Calculated properties

ordered InP0.25As0.5Sb0.25 (P-4m2, no. 115) was studied in HSE06, where its cell volume per atom equals 29 Å³ per atom.
LaYCu4Sn4 (P4mm, no. 99) was studied in r²SCAN, where its La 5d contribution to N(EF) in states per eV per La atom equals 0.48, its La 4f contribution to N(EF) in states per eV per La atom equals 0.099, its Y 4d contribution to N(EF) in states per eV per Y atom equals 0.49, its Cu 3d contribution to N(EF) in states per eV per Cu atom equals 0.096, its Sn 5s contribution to N(EF) in states per eV per Sn atom equals 0.046 and its Sn 5p contribution to N(EF) in states per eV per Sn atom equals 0.32.
Within r²SCAN, Zr5Sb3O (P63/mcm, no. 193) is found to have a ρλ along the worst axis of 50.6 ×10⁻¹⁶ Ω m².
CuMg30AlO32 (P4/mmm, no. 123) was studied in r²SCAN, where its Vzz at the Cu nucleus equals 7.32 ×10²¹ V/m², its EFG asymmetry parameter η at the Cu site equals 0.00, its Cu quadrupolar coupling constant CQ (absolute value) equals 38.9 MHz, its highest zero-field quadrupole resonance frequency of the Cu nuclei equals 19.5 MHz, its Vzz at the Al nucleus equals -3.15 ×10²¹ V/m² and its EFG asymmetry parameter η at the Al site equals 0.00.
An Ag interstitial (Ag_i) in zinc-blende gallium monoarsenide (F-43m, no. 216) was studied in r2SCAN with HSE06 band edges, where its E_CBM - E(0/+1) equals 0.01 eV.
BiSbIn2O6 (Pmn21) was studied in r²SCAN (remark: doubtful), where its hole effective mass (harmonic mean over directions) equals 3.471 m₀.
Within HSE06, BaIn2SnBi2 (Pmc21, no. 26) is found to have a calculated SOC-corrected band gap of 0.00 eV.
Within PBEsol, Sn4SiGe3 (R3m) (remark: without LO-TO splitting) is found to have a top zone-centre optical mode of 318 cm⁻¹.
P at infinite dilution in zirconium silicon selenide (ZrSiSe) (P4/nmm, no. 129) was studied in r²SCAN (remark: it replaces Si; with a chemical potential of -0.46 eV for the replaced atom), where its enthalpy of solution from the pure element equals -0.80 eV.
Rb2PtH6 (Fm-3m, no. 225) was studied in r²SCAN, where its electron–LO-phonon coupling constant αe equals 4.18, its Eb (electron polaron) equals 107 meV, its polaron mass for electrons equals 1.9 m₀ and its average energy of the polar longitudinal-optic modes equals 24 meV.
Within r2SCAN+rVV10, MgH2(100) covered by NbP(001) is found to have a shortest interatomic distance across the interface of 1.93 angstrom.
Within r²SCAN, TiVMn2As4 (P2/m) (remark: metallic, and in good metals electrons carry most of the heat) is found to have a bulk modulus divided by modulus of rigidity of 1.49, a speed of sound (longitudinal) of 5.17 km/s, a transverse sound velocity of 3.08 km/s, an average sound velocity of 3.41 km/s, a θD of 392 K and a glass limit of κ_lat of 0.94 W/m·K.
Within r²SCAN, BaAuAl2 (R3m, no. 160) is found to have an intensity reflection coefficient at 450 nm of 43 %, an intensity reflection coefficient at 550 nm of 41 %, an intensity reflection coefficient at 633 nm of 40 % and an intensity reflection coefficient at 650 nm of 42 %.
NaHoCr2O8 (I-4m2, no. 119) was studied in r²SCAN, where its me* equals 1.30 m₀.
CsNpWO6 (Imma, no. 74) was studied in r²SCAN, where its conduction-band density-of-states effective mass equals 1.8 m₀, its effective conduction band density of states (300 K) equals 6.1e+19 cm⁻³, its energy distance to the next-lowest conduction band with the same spin orientation equals 0.01 eV, its separation between the spin-up and spin-down conduction band minima equals 0.40 eV, its effective mass of a hole (m*h) equals 2.1 m₀ and its hole density-of-states effective mass equals 1.2 m₀.
Within r²SCAN, MgHfIrPt (I-4m2) is found to have a bare Drude plasma energy of 5.22 eV, a smallest eigenvalue of the unscreened plasma frequency tensor of 2.15 eV, an energy of the lowest plasmon mode of 14.69 eV, a −ε′/ε″ (633 nm) of 0.32, a total solar absorptance of an opaque surface of 37 % and a visible light transmission (VLT) through a 10 nm film of 31 %.